DFT results

Crystal	Space group	System	Theory	Remark	Result
trigonal CoMgKCl6	P312, No. 149	-	r2SCAN+U+rVV10	-	nearest neighbours (Co–Cl) 2.27 Å; nearest neighbours (Mg–Cl) 2.47 Å; nearest neighbours (K–Cl) 3.07 Å
Ni2CoSbO6	P1	-	r2SCAN+U	-	elastic constant (C45) -2.9 GPa; elastic constant (C46) 7.5 GPa; elastic constant (C56) 0.7 GPa
monoclinic La6As5	C2/m, No. 12	-	r2SCAN+rVV10	-	mean Bader charge (La) 1.51 e; mean Bader charge (As) -1.77 e
tetragonal ZnHgMg2Se4	I-42m, No. 121	electron carriers	r2SCAN with spin–orbit coupling	-	highest power factor over relaxation time (300 K) 1.6 ×10¹⁰ W/(m K² s); highest power factor over relaxation time (600 K) 4.3 ×10¹⁰ W/(m K² s); highest power factor over relaxation time (900 K) 7.7 ×10¹⁰ W/(m K² s)
MgAl2C2(10-11)/AlAs(110) heterojunction	-	-	r2SCAN+rVV10 with HSE06 band edges	-	valence offset (film less substrate) 0.0722 eV; conduction offset (film less substrate) 0.618 eV
monoclinic Zr7As4	C2/m, No. 12	-	r²SCAN	-	elastic constant (C44) 89.7 GPa; elastic constant (C55) 70.4 GPa; elastic constant (C66) 85.3 GPa; elastic constant (C15) -4.6 GPa; elastic constant (C25) 3.9 GPa; elastic constant (C35) 10.1 GPa
a-(SiO2)0.788(Na2O)0.182(B2O3)0.03	-	-	r2SCAN+rVV10	a learned potential made the glass	density 2.397 g/cm³; Young's modulus 59.7 GPa; mean coordination of the cations 4.40; mean bond length 1.913 Å; formation energy -2.81 eV/atom
monoclinic CaGe2O5	-	Mg_Ge defect (4-fold site), 12.5% Mg	GGA-PBEsol	-	net spin moment of the cell 2 μB; largest spin moment on one atom 0.420 μB
CaAuAgSiGe	C2221	-	LDA	doubtful: it includes the strain energy of another functional's geometry	formation energy -0.5 eV/atom
orthorhombic SrBaOTe	Cmcm, No. 63	-	r2SCAN+rVV10	-	hole mass (along a) 0.22 m_e; hole mass (along c) 1.7 m_e; hole mass (along b) 1.8 m_e
tetragonal InRh2Pu2	P4/mbm, No. 127	-	GGA-PBEsol	-	volume 20 Å³/atom
a-N57.14Si42.86	-	S_Si defect, mean over sites	HSE	this method failed its lab check in oxides; a learned potential made the glass	effective correlation energy U (charge +1) -0.78 eV; effective correlation energy U (charge 0) 2.54 eV